When Sc2CrIrO8 (space group Cmmm) is calculated with r2SCAN (remark: has imaginary modes), the most imaginary phonon frequency is -16 cm-1.
When TiSbTe4 (space group C2/m) is calculated with r²SCAN+rVV10, the elastic constant (C44) is 28.0 GPa, the elastic constant (C55) is 19.6 GPa, the elastic constant (C66) is 8.0 GPa, the elastic constant (C15) is -14.7 GPa, the elastic constant (C25) is 3.6 GPa and the elastic constant (C35) is -14.3 GPa.
We ran r2SCAN on ScAl₂Sn (space group I4/mmm) and found that its quadrupole coupling size (Al) is 0.712 MHz, its highest NQR line (Al) is 0.214 MHz, its field gradient Vzz (Sn) is 23.7 ×10²¹ V/m² and its field gradient's asymmetry (Sn) is 0.00.
We ran LDA on carbon disulfide (CS₂) (space group P4₂/mnm) (at 1.5 GPa) (remark: doubtful) and found that its hole mass (harmonic mean over directions) is 0.689 m_e.
When the (0001) surface of ZrSnO3 (space group R-3) is calculated with r2SCAN, the surface energy is 0.03 J/m².
When La₂CdCoO₆ (space group R-3) is calculated with r²SCAN+U shifted to the HSE06 gap, the onset of direct absorption at 1 per μm is 2.77 eV, the calculated onset above band gap is 0.00 eV, the onset of direct absorption at 10 per μm is 2.91 eV, the direct absorption at 589 nm is 0.00 per μm and the efficiency of an ideal solar cell 0.5 μm thick by direct absorption is 7.5 %.
We ran r²SCAN+rVV10, against HSE06's band edges on a Na interstitial defect (Naᵢ) in Ag₂HgSiSe₃S (space group Cm) and found that its defect's donor level, below the conduction-band bottom is 0.09 eV, its defect's acceptor level, above the valence-band top is 1.12 eV and its defect's deepest level, from the nearer band edge is 0.09 eV.
We ran HSE06 on Co₂AgAl (space group P3m1) (+1% uniaxial strain along [1-100]) and found that its density of states within about 0.2 eV of the Fermi level is 0.188 states/eV per atom, its spin polarisation near the Fermi level is -1.85 %, its largest spin moment on one atom is 2.346 μB, its energy relative to the unstrained cell is 0.547 meV/atom and its uniaxial stress, positive in tension is 1.336 GPa.
We ran SevenNet-0 (machine-learned potential) on magnesium antimonate (MgSb₂O₆) (space group P-42₁m) and found that its elastic constant C44 is 65.85 GPa, its Poisson's ratio (Hill average) is 0.286, its longitudinal speed of sound in a polycrystal is 6.621 km/s, its transverse speed of sound in a polycrystal is 3.627 km/s and its elastic Debye temperature is 526.0 K.
We ran HSE06 + SOC on electrons in Li2MoO4 (space group R-3) (remark: The electrons are so heavy that they may hop rather than move in bands, which the calculation assumes) and found that its Seebeck coefficient at 900 K (doping 1e+18 per cm³) is -883 μV/K, its Seebeck coefficient at 900 K (doping 1e+19 per cm³) is -685 μV/K, its Seebeck coefficient at 900 K (doping 1e+20 per cm³) is -486 μV/K and its Seebeck coefficient at 900 K (doping 1e+21 per cm³) is -289 μV/K.
When conduction electrons in ordered CdSn₀.₅Si₀.₅As₂ (space group I-4) is calculated with r²SCAN + SOC (remark: The undoped crystal's own electrons and holes change the coefficient by 10 μV/K or more up to 10¹⁸ per cm³ at 900 K, and the second set's often at heavier doping and lower temperature too. Those values hang on the gap, and on giving electrons and holes the same relaxation time. r2SCAN usually makes a gap too narrow. HSE06 gives these bands a gap of 0.89 eV), the Seebeck coefficient at 300 K (doping 1e+18 per cm³) is -134 μV/K and the Seebeck coefficient at 300 K (doping 1e+19 per cm³) is -43 μV/K.
We ran r2SCAN on MgZnGeO₄ (space group P4₁22) and found that its electron density of states mass is 0.31 m_e, its effective density of conduction states at 300 K is 4.4e+18 per cm³, its distance to the next conduction band is 2.18 eV, its hole mass is 1.8 m_e, its hole density of states mass is 3.9 m_e and its effective density of valence states at 300 K is 1.9e+20 per cm³.
We ran PBEsol on InGa₆P₅As₂ (space group R3m) (-2.25% uniaxial strain along [11-20], other dimensions held) and found that its lowest optical phonon at the zone centre (negative if imaginary) is 32.10 cm⁻¹.
When boron sulfide (B₂S₃) (space group R-3c) is calculated with r²SCAN + SOC, the valence spin splitting is 0.00 meV, the valence spin splitting coefficient α is 0.00 eV Å, the conduction spin splitting is 0.00 meV and the conduction spin splitting coefficient α is 0.00 eV Å.
We ran r2SCAN on ordered Ba₀.₂₅Ca₀.₇₅Se (space group Cmmm) and found that its lowest optical phonon at the zone centre (negative if imaginary) is 70.78 cm⁻¹, its mean electronic relative permittivity is 5.058 and its long-wavelength refractive index (mean over directions) is 2.249.
When a (101)-oriented surface of ordered Sr₀.₅Ca₀.₅AgBi (space group P2₁/m) is calculated with r²SCAN+rVV10, the surface energy is 0.70 J/m².
When a (20-1)-oriented surface of Nb₂S₃ (space group P2₁/m) (outermost layer a half-occupied layer of Nb, subsurface a half-occupied layer of S, S and 2 S and, on the other side, outermost layer S, subsurface a half-occupied layer of S, a half-occupied layer of Nb and 2 Nb) is calculated with r2SCAN, the mean surface energy is 0.61 J/m² and the mean tensile surface stress averaged over directions is 0.3 N/m.
When FrPbI₂Br (space group P4/mmm) is calculated with r²SCAN + SOC, the valence spin splitting is 0.00 meV, the valence spin splitting coefficient α is 0.00 eV Å, the conduction split off energy is 1.64 eV, the conduction spin splitting is 0.00 meV and the conduction spin splitting coefficient α is 0.00 eV Å.
When a F-for-O substitution (F_O) in BaCa₂MgSi₂O₈ (space group P-3) (site 2d at 1/3 2/3 0.01, in the growth that favours it most) is calculated with r²SCAN with HSE06 band edges, the formation energy with Fermi level at valence band top (charge +1) is -3.12 eV, the formation energy with Fermi level at valence band top (charge 0) is 2.82 eV and the formation energy with Fermi level at valence band top (charge -1) is 7.72 eV.
We ran r2SCAN on La₅RhAu₂ (space group Pbam) and found that its elastic constant (C11) is 54.4 GPa, its elastic constant (C12) is 39.1 GPa, its elastic constant (C13) is 38.5 GPa, its elastic constant (C22) is 73.4 GPa, its elastic constant (C23) is 42.6 GPa and its elastic constant (C33) is 67.7 GPa.
When TlAcCl (space group R-3m) is calculated with HSE06, the calculated least direct gap is 1.08 eV, the calculated band gap with spin-orbit coupling is 0.76 eV and the calculated least direct gap with spin-orbit coupling is 0.78 eV.
We ran r²SCAN+rVV10 on ordered Rb₂Sn₀.₅Si₀.₅Se₃ (space group P1) and found that its electrons per atom (filled shells, Se 4p) is 4.8 and its band centre from the valence band top (filled shells, Se 4p) is -1.38 eV.
We ran LDA on a (100)-oriented surface of B2 ZrOs and found that its surface energy is 2.94 J/m².
When CrMnFeGa (space group I-4m2) is calculated with r2SCAN, the permittivity at 633 nm (ε1) is -1.7 and the permittivity at 633 nm (ε2) is 29.
We ran r²SCAN+rVV10 on C₆H₂₄B₂CrN₂ (space group C2/c) and found that its shear modulus is 5.8 GPa, its Young's modulus is 14.7 GPa, its Poisson ratio is 0.28, its density is 1.19 g/cm³, its hydrostatic bulk modulus is 10.8 GPa and its universal anisotropy index is 0.74.
When Fe2Rh4Ir3 (space group C2/m) is calculated with r2SCAN (remark: metallic, and in good metals electrons carry most of the heat), the bulk over shear modulus is 1.88, the longitudinal sound speed is 5.63 km/s, the transverse sound speed is 3.14 km/s, the mean sound speed is 3.50 km/s, the Debye temperature is 436 K and the minimum lattice thermal conductivity is 1.2 W/(m K).
We ran r2SCAN on ZnAlBS₄ (space group I-4) and found that its bulk modulus is 69 GPa.
We ran r²SCAN+rVV10 and r²SCAN on Sn(BF₄)F (space group Cc) (remark: signs depend on the cell's orientation) and found that its piezoelectric stress coefficient (e11) is 0.64 C/m², its piezoelectric stress coefficient (e12) is 0.06 C/m², its piezoelectric stress coefficient (e13) is -0.02 C/m², its piezoelectric stress coefficient (e15) is 0.07 C/m², its piezoelectric stress coefficient (e24) is 0.12 C/m² and its piezoelectric stress coefficient (e26) is -0.14 C/m².
We ran r2SCAN on Ca₂NiCu₃Sb₄ (space group P-4m2) and found that its electrons per atom (filled shells, Sb 5p) is 4.0 and its band centre from the Fermi level (filled shells, Sb 5p) is -3.57 eV.
We ran r²SCAN+U shifted to the HSE06 gap on Na₂Ni(AsO₄)(CO₃) (space group P2₁/m) and found that its refractive index at 589 nm (along b) is 1.32, its refractive index at 589 nm (perpendicular to the bc plane) is 1.80 and its refractive index at 589 nm (along c) is 2.31.
When F on O's site in Rb2SbB3O8 (space group P21/c) (site 4e at 0.05 0.65 0.71) is calculated with r²SCAN with HSE06 band edges, the zero phonon line (hole capture at charge -1) is 3.32 eV, the relaxation energy (hole capture at charge -1) is 1.48 eV, the mean phonon energy (hole capture at charge -1) is 68 meV, the classical barrier to nonradiative capture (hole capture at charge -1) is 0.57 eV, the emission peak if radiative (hole capture at charge -1) is 1.83 eV and the emission width at 300 K (hole capture at charge -1) is 0.80 eV.
We ran r²SCAN, from the optical spectrum on Ca2Al3Zr16N21 (space group R3m) and found that its plasma energy of the free electrons is 5.10 eV.